Simulation summary

LiCuAu2 (space group No. 123) by r2SCAN => DOS at EF with SOC 0.26 per eV per atom
Y3Au4Al4 (space group No. 71) by r2SCAN => interband ε2 at 0.5 eV 77, interband ε2 at 0.75 eV 49, interband ε2 at 1 eV 27, interband ε2 at 1.25 eV 19, interband ε2 at 1.5 eV 16, interband ε2 at 2 eV 9.6
NiRh2Ir (space group No. 47) by r2SCAN => smallest rhodium–rhodium separation d_min 2.58 Å, nearest-neighbour Ni–Ir distance 2.63 Å
K3Pr2HoTe6 (space group No. 12) by r2SCAN+rVV10 shifted to the HSE06 gap => refractive index n (λ → ∞) 2.51, high-frequency relative permittivity 6.28, refractive index at a wavelength of 589 nm 2.84, Δn(λ → ∞) 0.185, birefringence at a wavelength of 589 nm 0.347, absorption threshold for vertical transitions at α = 1 μm⁻¹ 2.69 eV
Au2Al (001) (space group No. 62), d_slab = 17.7 Å by PBEsol => surface energy γ 1.37 J m⁻²
Rb2K2RuO4 (space group C2/m) by r2SCAN => paramagnetic Curie temperature θp -1.1 K
LuAl3C3 (space group No. 61) by r2SCAN+rVV10 => K0 175 GPa
Sc2AlN3 (space group No. 139), under uniaxial strain of +0.75% in the [001] direction by PBEsol => lowest zone-centre optic mode frequency (negative when imaginary) 143.6 1/cm
Ca2ZnO3 (space group Cmc21) by r2SCAN => volume per atom 14.7 Å³ per atom
delafossite copper indium oxide (space group No. 166) by r2SCAN => wavenumber of the most intense Raman band 671 1/cm, percentage share of the strongest Raman line in the spectrum's area 84, scattering efficiency of the strongest Raman-active phonon 88 ×10⁻⁹ per cm per sr, Raman scattering efficiency dS/dΩ summed over all modes 100 ×10⁻⁹ per cm per sr, orientationally averaged clamped-ion permittivity 4.99
CrRh2Te4 (space group No. 12) by SevenNet-0 (machine-learned potential) => volume per atom 23.6 Å³ per atom
Cu2PtSi (space group No. 71) by r2SCAN => DOS at EF with SOC 0.27 per eV per atom, E_coh (SOC) 4.65 eV atom⁻¹